When Fm-3m Au(110) on a R-3m CaGa2As2(11-20) substrate is calculated with r2SCAN+rVV10, the minimum distance across the interface d_min is 2.49 Å and the interface dipole (ID) is 1.38 eV.